Calculated properties

r²SCAN run on Ca₇Cl₂H₁₂ (P-6, #174) finished: E_above_hull = 0.0 meV/atom, cohesive energy of the solid = 3.14 eV atom⁻¹, mass density = 2.20 g/cm3
r2SCAN+rVV10 shifted to the HSE06 gap run on O₄Rb₅Sm (Pmmn, #59) finished: refractive index at 589 nm for light polarized along a = 1.76, refractive index for 589 nm light polarised parallel to the b-axis = 1.76, c-axis refractive index at 589 nm = 1.73
GGA-PBEsol run on Au₆ScZn (P4/mmm, #123) finished: K_0 = 149 GPa
r²SCAN run on F₆KNa₂Zn (P2₁/c, #14) finished: total magnetic moment per atom = 0.1 μ_B/atom
r²SCAN run on CNTi₂ (R-3m, #166) finished: Δ_SC = 0.30 meV, relative spread of the superconducting gap = 56 %, λ_L = 38 nm, coherence length ξ = 320 nm, electronic specific heat coefficient γ including electron-phonon enhancement = 4.5 mJ/(K² mol of formula units), total DOS at the Fermi level (both spins) = 0.33 per eV per atom
r2SCAN+rVV10 run on LiSiSe (P-3m1) finished: formation energy per atom = -0.7 eV atom⁻¹
r²SCAN run on AlCMn₂Y (Cmcm, #63) finished: formation energy per atom = -0.3 eV atom⁻¹
EAM (force field) run on Heusler AlPd₂Zr (Fm-3m, #225), under biaxial strain of +2% in the (001) plane finished: strain energy per atom = -0.129 meV/atom, average in-plane normal stress (+ tensile, − compressive) = 0.057 GPa